Calculated properties

- Zr$_{6}$GeTe$_{2}$ [P$\bar{6}$2m]: r²SCAN cell volume per atom 21.8 Å³/atom
- K$_{2}$(H$_{6}$TeO$_{6}$)(SeO$_{4}$) [C2/c]: r²SCAN energy above the ground-state hull 0.0 meV per atom, cohesive energy 3.67 eV atom⁻¹, ρ 3.05 g/cm^3, SOC-corrected formation energy -1.222 eV atom⁻¹
- TiNb$_{2}$O$_{7}$ [P1]: r²SCAN Pugh's ductility index (B/G) 2.50, longitudinal speed of sound 7.72 km/s, v$_{t}$ 3.94 km/s, mean acoustic wave velocity 4.42 km/s, characteristic Debye temperature Θ 554 K, glass limit of κ$_{lat}$ 1.5 W/(m·K)
- SrGeAs$_{2}$ [C2/c]: r2SCAN+rVV10 CBM effective mass 0.41 mₑ
- Cu$_{2}$Cr$_{3}$TiS$_{8}$ [R$\bar{3}$m]: r²SCAN magnetization 0.39 T, Fermi-level spin polarization 75 %
- Cs3Na3H4F2 [Amm2]: GGA-PBEsol cell volume per atom 22.3 Å³/atom
- BaGd$_{2}$CrO$_{5}$ [Immm]: r2SCAN+U magnetic moment 1.32 μB per atom
- TiCoNiGe [F$\bar{4}$3m]: r²SCAN interband ε$_{2}$ at 3 eV 19, interband ε$_{2}$ at 5 eV 12
- Ti$_{3}$SnO$_{8}$ [Immm], vacant O site, Wyck. 4i, x/a = 0, y/b = 0, z/c = 0.31: DD-RSH-CAM (remark: further charges may be stable; By its imaginary polar vibration the perfect crystal would distort at 0 K, and these numbers are for the undistorted form) double donor level (+2/+1) above E$_{v}$ 3.61 eV
- Cu$_{3}$SiTe [I4/mmm]: r2SCAN+rVV10 magnetic moment 0.00 μB per atom
- cubic LaAlO$_{3}$(100)/SrTe(100): r2SCAN+rVV10 interfacial work of separation 0.75 J/m², shortest nearest-neighbour distance across the interface 2.26 Å, interface dipole Δ -0.59 eV
- Ruddlesden-Popper Ba2SnO4 [I4/mmm], -1% uniaxial strain along [110]: GGA-PBEsol lowest Γ-point phonon frequency excluding acoustic modes (imaginary reported as negative) 85.04 1/cm, one-third of the trace of the high-frequency dielectric tensor 4.397, orientationally averaged refractive index in the long-wavelength limit 2.097